rhombohedral Al3MgCa2 (space group R-3m) by r2SCAN (remark: metallic, and in good metals electrons carry most of the heat) => electron thermal conductivity ke at 300 K (WF law) 58 W m⁻¹ K⁻¹, K/μ 1.28, longitudinal wave velocity 6.80 km s⁻¹, shear sound velocity 4.20 km s⁻¹, average sound speed v_avg 4.64 km s⁻¹, θD 488 K, lower limit of lattice thermal conductivity 1.1 W m⁻¹ K⁻¹
cubic copper tantalum telluride (space group P-43m) by an optimally tuned hybrid (PBE-based, with a spin-orbit correction) => offset of the lowest direct gap above the band gap, calculated with the optimally tuned hybrid 0.59 eV